Simulation summary

C4H6N3NaO6 [P2_1/c] was studied in r2SCAN+rVV10, where its energy above the convex hull equals 153 meV per atom, its cohesive energy equals 4.70 eV per atom and its ρ_calc equals 1.80 g/cm³.
Within r²SCAN, Ga2Se2S [Cc] is found to have an energy above the convex hull of 8 meV per atom, a cohesive energy of 3.47 eV per atom and a ρ_calc of 4.49 g/cm³.
Within r²SCAN, B2 In2 Mg1 O6 [P-1] is found to have an energy above the convex hull of 104 meV per atom, a cohesive energy of 5.51 eV per atom and a ρ_calc of 4.70 g/cm³.
chromium monosilicide [P2_13] was studied in r²SCAN, where its energy above the convex hull equals 70 meV per atom, its cohesive energy equals 4.25 eV per atom and its ρ_calc equals 5.39 g/cm³. When CrSi (P213) is measured, the density is 5.43 g/cm³ (pycnometry).
C7H15NO5 [P2_1] was studied in r2SCAN+rVV10, where its energy above the convex hull equals 114 meV per atom, its cohesive energy equals 4.39 eV per atom and its ρ_calc equals 1.59 g/cm³.
Within r2SCAN+rVV10, Ag2 Cl6 Hg1 Na2 [C2/m] is found to have an energy above the convex hull of 19 meV per atom, a cohesive energy of 2.80 eV per atom, a ρ_calc of 4.45 g/cm³ and a ΔH_f (incl. SOC) of -1.232 eV per atom.
Sr2Pb2Cu3CmO8 [P2/m] was studied in r2SCAN+U, where its energy above the convex hull equals 11 meV per atom, its ρ_calc equals 8.18 g/cm³, its total magnetic moment equals 0.00 μB per formula unit and its ΔH_f (incl. SOC) equals -1.898 eV per atom.
Within r2SCAN+rVV10, K1 Pu2 S3 [P6_3/mmc] is found to have an energy above the convex hull of 35 meV per atom, a cohesive energy of 4.93 eV per atom, a ρ_calc of 6.84 g/cm³ and a ΔH_f (incl. SOC) of -1.974 eV per atom.
Nd5 O12 V2 [P-1] was studied in r2SCAN+U (remark: 4f levels left out), where its energy above the convex hull equals 20 meV per atom, its ρ_calc equals 6.20 g/cm³ and its total magnetization excluding 4f moments equals 0.00 μB per formula unit.
C14H24Cl12MnN8Nb6 [Fm-3m] was studied in r2SCAN+rVV10, where its energy above the convex hull equals 258 meV per atom, its cohesive energy equals 4.53 eV per atom and its ρ_calc equals 2.46 g/cm³.
I8 Pt3 [P4_12_12] was studied in r2SCAN+rVV10, where its energy above the convex hull equals 0.0 meV per atom, its cohesive energy equals 2.91 eV per atom, its ρ_calc equals 7.29 g/cm³ and its ΔH_f (incl. SOC) equals -0.151 eV per atom.
Within r²SCAN, KPO2NH [R-3] is found to have an energy above the convex hull of 0.0 meV per atom, a cohesive energy of 4.53 eV per atom and a ρ_calc of 2.49 g/cm³.